| Compound | Space group | System | Method | Result |
|---|---|---|---|---|
| TiRuAl | #38 | -1.5% uniaxial strain parallel to [001] | r2SCAN meta-GGA | largest Ti–ligand distance in the first coordination shell 3.145 Å; ⟨ε⊥⟩ 0.487 % |
| ZrTi2V6 | C2/m | at 5 GPa | DFT (PBEsol) | largest Ti–ligand distance in the first coordination shell 3.020 Å; volumetric strain -3.168 % |